[PET-OMat-S (machine-learned potential)] ilmenite-type calcium stannate: unit cell volume (hexagonal axes) = 415.9 Å³, number of atoms in the cell = 30
[rigid-ion Morse (force field)] Sr3Sc4O9 [R3] (remark: doubtful): unit cell volume (hexagonal axes, 48 atoms) = 669.6 Å³
[DFT-PBEsol] Heusler InLaAg2: unit cell volume (Z = 4) = 359.2 Å³
[DFT-r2SCAN] NbCo2Zn [Fm-3m]: unit-cell volume = 203.8 Å³, number of formula units Z = 4
[DFT-r2SCAN] Ni2Ag3 [I4/mmm]: volume of the unit cell (Z = 2) = 145.6 Å³, volume per atom = 14.56 Å³
[SCAN] CsSmGeSe4 [P212121]: volume of the unit cell = 892.1 Å³, number of formula units Z = 4
[PET-MAD-S 1.6 (machine-learned potential)] B2 ScAu: unit-cell volume (2 atoms) = 39.10 Å³
[DFT-r2SCAN] Li2PdPb [F-43m]: cell volume = 271.0 Å³, number of formula units Z = 4, volume per atom = 16.94 Å³
[DFT-PBE] Li2AgGe [R-3m]: cell volume (hexagonal axes) = 749.1 Å³, number of formula units Z = 12
[MACE-MPA-0 (machine-learned potential)] NaO2Cl [C2/c]: unit cell volume = 254.8 Å³, number of atoms in the cell = 16
[HSE06+D3] orthorhombic aluminum tungstate (remark: D3 may have made this false): cell volume V (68 atoms) = 1023 Å³
[DFT-PBEsol] CaCuOS [P63mc]: volume of the unit cell = 128.9 Å³, number of formula units Z = 2